Calculated properties

## TiCuLaBaO₆ [Pmma, #51]
DFT-r2SCAN results
11 component of the elastic stiffness tensor in Voigt notation: 325 GPa
12 component of the elastic stiffness tensor in Voigt notation: 108 GPa
13 component of the elastic stiffness tensor in Voigt notation: 104 GPa
22 component of the elastic stiffness tensor in Voigt notation: 331 GPa
23 component of the elastic stiffness tensor in Voigt notation: 111 GPa
33 component of the elastic stiffness tensor in Voigt notation: 342 GPa

## GaPtSr₂N [P2₁/m, #11]
DFT-r2SCAN results
46 component of the elastic stiffness tensor in Voigt notation: 3.3 GPa

## Ca4MgIr [C2/c]
DFT-r2SCAN results
remark: elastically unstable
44 component of the elastic stiffness tensor in Voigt notation: 6.3 GPa
55 component of the elastic stiffness tensor in Voigt notation: 11.4 GPa
66 component of the elastic stiffness tensor in Voigt notation: -7.9 GPa
15 component of the elastic stiffness tensor in Voigt notation: 2.3 GPa
25 component of the elastic stiffness tensor in Voigt notation: 2.1 GPa
35 component of the elastic stiffness tensor in Voigt notation: -6.7 GPa

## FeY₂Si₂ [C2/m, #12]
DFT-r2SCAN results
44 component of the elastic stiffness tensor in Voigt notation: 74.1 GPa
55 component of the elastic stiffness tensor in Voigt notation: 58.5 GPa
66 component of the elastic stiffness tensor in Voigt notation: 80.3 GPa
15 component of the elastic stiffness tensor in Voigt notation: -12.0 GPa
25 component of the elastic stiffness tensor in Voigt notation: 0.9 GPa
35 component of the elastic stiffness tensor in Voigt notation: -0.2 GPa

## TaNiSr₂O₆ [I4/m, #87]
r²SCAN+U results
16 component of the elastic stiffness tensor in Voigt notation: 11.6 GPa

## orthorhombic Cu₈SiS₆
DFT-r2SCAN results
44 component of the elastic stiffness tensor in Voigt notation: 37.8 GPa
55 component of the elastic stiffness tensor in Voigt notation: 28.8 GPa
66 component of the elastic stiffness tensor in Voigt notation: 25.8 GPa

## Ga₂InY₂ [P4/mbm, #127]
DFT-r2SCAN results
11 component of the elastic stiffness tensor in Voigt notation: 126 GPa
12 component of the elastic stiffness tensor in Voigt notation: 47.1 GPa
13 component of the elastic stiffness tensor in Voigt notation: 48.4 GPa
33 component of the elastic stiffness tensor in Voigt notation: 131 GPa
44 component of the elastic stiffness tensor in Voigt notation: 67.8 GPa
66 component of the elastic stiffness tensor in Voigt notation: 42.1 GPa

## C₁₁H₁₈EuI₂N₄O₃ [P1̄, #2]
r²SCAN+rVV10 results
44 component of the elastic stiffness tensor in Voigt notation: 9.6 GPa
55 component of the elastic stiffness tensor in Voigt notation: 6.1 GPa
66 component of the elastic stiffness tensor in Voigt notation: 6.3 GPa
14 component of the elastic stiffness tensor in Voigt notation: 0.7 GPa
15 component of the elastic stiffness tensor in Voigt notation: -2.6 GPa
16 component of the elastic stiffness tensor in Voigt notation: -1.1 GPa

## Al₂AgPdLa [P4/nmm, #129]
DFT-r2SCAN results
11 component of the elastic stiffness tensor in Voigt notation: 143 GPa
12 component of the elastic stiffness tensor in Voigt notation: 48.6 GPa
13 component of the elastic stiffness tensor in Voigt notation: 77.2 GPa
33 component of the elastic stiffness tensor in Voigt notation: 111 GPa
44 component of the elastic stiffness tensor in Voigt notation: 31.7 GPa
66 component of the elastic stiffness tensor in Voigt notation: 24.0 GPa

## Nd2AuP2O [C2/m]
DFT-r2SCAN results
11 component of the elastic stiffness tensor in Voigt notation: 129 GPa
12 component of the elastic stiffness tensor in Voigt notation: 62.1 GPa
13 component of the elastic stiffness tensor in Voigt notation: 47.1 GPa
22 component of the elastic stiffness tensor in Voigt notation: 211 GPa
23 component of the elastic stiffness tensor in Voigt notation: 76.0 GPa
33 component of the elastic stiffness tensor in Voigt notation: 200 GPa

## TlClO3 [R3m]
DFT-r2SCAN results
11 component of the elastic stiffness tensor in Voigt notation: 44.8 GPa
12 component of the elastic stiffness tensor in Voigt notation: 20.0 GPa
13 component of the elastic stiffness tensor in Voigt notation: 18.1 GPa
33 component of the elastic stiffness tensor in Voigt notation: 23.5 GPa
44 component of the elastic stiffness tensor in Voigt notation: 12.1 GPa
14 component of the elastic stiffness tensor in Voigt notation: -1.1 GPa

## C₁₂H₁₀Br₂N₂ [P2₁/c, #14]
r²SCAN+rVV10 results
46 component of the elastic stiffness tensor in Voigt notation: 3.6 GPa

## MgSnS₂O₈ [C2/m, #12]
DFT-r2SCAN results
46 component of the elastic stiffness tensor in Voigt notation: -7.6 GPa

## TiV2Rh [F-43m]
DFT-r2SCAN results
11 component of the elastic stiffness tensor in Voigt notation: 297 GPa
12 component of the elastic stiffness tensor in Voigt notation: 98.0 GPa
44 component of the elastic stiffness tensor in Voigt notation: 64.7 GPa

## MgCu₂GeTe₄ [I4̄2m, #121]
r²SCAN+rVV10 and r²SCAN results
11 component of the elastic stiffness tensor in Voigt notation: 71.3 GPa
12 component of the elastic stiffness tensor in Voigt notation: 45.0 GPa
13 component of the elastic stiffness tensor in Voigt notation: 43.6 GPa
33 component of the elastic stiffness tensor in Voigt notation: 68.9 GPa
44 component of the elastic stiffness tensor in Voigt notation: 28.9 GPa
66 component of the elastic stiffness tensor in Voigt notation: 30.6 GPa

## Sn₂PdTi₈ [C2/m, #12]
DFT-r2SCAN results
44 component of the elastic stiffness tensor in Voigt notation: 80.3 GPa
55 component of the elastic stiffness tensor in Voigt notation: 40.5 GPa
66 component of the elastic stiffness tensor in Voigt notation: 34.4 GPa
15 component of the elastic stiffness tensor in Voigt notation: -1.0 GPa
25 component of the elastic stiffness tensor in Voigt notation: 23.4 GPa
35 component of the elastic stiffness tensor in Voigt notation: -21.2 GPa

## NiZrSi [Pnma, #62]
DFT-r2SCAN results
11 component of the elastic stiffness tensor in Voigt notation: 304 GPa
12 component of the elastic stiffness tensor in Voigt notation: 107 GPa
13 component of the elastic stiffness tensor in Voigt notation: 97.0 GPa
22 component of the elastic stiffness tensor in Voigt notation: 286 GPa
23 component of the elastic stiffness tensor in Voigt notation: 130 GPa
33 component of the elastic stiffness tensor in Voigt notation: 297 GPa

## C₁₁H₅F₄NO [P1̄, #2]
r²SCAN+rVV10 results
24 component of the elastic stiffness tensor in Voigt notation: -16.6 GPa
25 component of the elastic stiffness tensor in Voigt notation: 7.0 GPa
26 component of the elastic stiffness tensor in Voigt notation: -4.1 GPa
34 component of the elastic stiffness tensor in Voigt notation: -8.3 GPa
35 component of the elastic stiffness tensor in Voigt notation: 3.2 GPa
36 component of the elastic stiffness tensor in Voigt notation: -6.1 GPa

## DyWB4 [Pbam]
DFT-r2SCAN results
44 component of the elastic stiffness tensor in Voigt notation: 219 GPa
55 component of the elastic stiffness tensor in Voigt notation: 217 GPa
66 component of the elastic stiffness tensor in Voigt notation: 222 GPa

## ordered Mg₂Sn₀.₇₅Ge₀.₂₅ [Pm3̄m, #221]
DFT-r2SCAN results
11 component of the elastic stiffness tensor in Voigt notation: 95.6 GPa
12 component of the elastic stiffness tensor in Voigt notation: 24.3 GPa
44 component of the elastic stiffness tensor in Voigt notation: 41.3 GPa

## Bi₂Y₆Sb₃Te [C2/m, #12]
r²SCAN+rVV10 results
11 component of the elastic stiffness tensor in Voigt notation: 149 GPa
12 component of the elastic stiffness tensor in Voigt notation: 20.3 GPa
13 component of the elastic stiffness tensor in Voigt notation: 24.4 GPa
22 component of the elastic stiffness tensor in Voigt notation: 116 GPa
23 component of the elastic stiffness tensor in Voigt notation: 58.0 GPa
33 component of the elastic stiffness tensor in Voigt notation: 111 GPa

## La3Ru2Ga4 [C2/m]
DFT-r2SCAN results
11 component of the elastic stiffness tensor in Voigt notation: 105 GPa
12 component of the elastic stiffness tensor in Voigt notation: 61.5 GPa
13 component of the elastic stiffness tensor in Voigt notation: 58.2 GPa
22 component of the elastic stiffness tensor in Voigt notation: 132 GPa
23 component of the elastic stiffness tensor in Voigt notation: 60.8 GPa
33 component of the elastic stiffness tensor in Voigt notation: 116 GPa

## Zn₂As₂O₇ [C2/c, #15]
DFT-r2SCAN results
11 component of the elastic stiffness tensor in Voigt notation: 153 GPa
12 component of the elastic stiffness tensor in Voigt notation: 70.6 GPa
13 component of the elastic stiffness tensor in Voigt notation: 65.5 GPa
22 component of the elastic stiffness tensor in Voigt notation: 170 GPa
23 component of the elastic stiffness tensor in Voigt notation: 78.1 GPa
33 component of the elastic stiffness tensor in Voigt notation: 139 GPa

## Al₃Cu₂PdZrHf₂ [Amm2, #38]
DFT-r2SCAN results
11 component of the elastic stiffness tensor in Voigt notation: 214 GPa
12 component of the elastic stiffness tensor in Voigt notation: 109 GPa
13 component of the elastic stiffness tensor in Voigt notation: 110 GPa
22 component of the elastic stiffness tensor in Voigt notation: 233 GPa
23 component of the elastic stiffness tensor in Voigt notation: 85.8 GPa
33 component of the elastic stiffness tensor in Voigt notation: 235 GPa